{"compound": "K2PtO2", "space_group": "Immm", "method": "derived from AMSET without the carriers' screening of phonons (r²SCAN's bands fitted to HSE06's, with spin-orbit coupling), and from the phonons' Boltzmann equation (r²SCAN)", "peak p-type ZT at 600 K with the lattice thermal conductivity scaled from 300 K": 0.0307}
{"compound": "NaAgIn₂Se₄ (sodium silver indium selenide)", "space_group": "P2/c", "method": "derived from AMSET without the carriers' screening of phonons (r²SCAN's bands fitted to HSE06's, with spin-orbit coupling), and from the phonons' Boltzmann equation (r²SCAN+rVV10)", "peak p-type ZT at 600 K with the lattice thermal conductivity scaled from 300 K": 1.42}
{"compound": "Cd2 Se1 Te3 Zn2", "space_group": "C2", "method": "derived from AMSET without the carriers' screening of phonons (r²SCAN's bands fitted to HSE06's, with spin-orbit coupling), and from the phonons' Boltzmann equation (r²SCAN+rVV10)", "peak p-type ZT at 600 K with the lattice thermal conductivity scaled from 300 K": 0.27}